First-principles data

| formula | space group | theory | unit cell volume (10 atoms) [Å³] | volume per atom [Å³] |
|---|---|---|---|---|
| tetragonal Co2HfSi2 | I4/mmm | PET-OMat-S (machine-learned potential) | 133.6 | 13.36 |